r2SCAN+rVV10, from the optical spectrum run on Pt3Te8 (space group R-3) finished: Drude plasma energy ħω_p = 3.97 eV
r2SCAN+U run on FeIn2AlO6 (space group R3), evaluated at temperature T = 300 K finished: median heat-carrier MFP = 97 nm, median group velocity v_g of the heat carriers = 3.7 km s⁻¹, median lifetime of heat-carrying phonons = 24 ps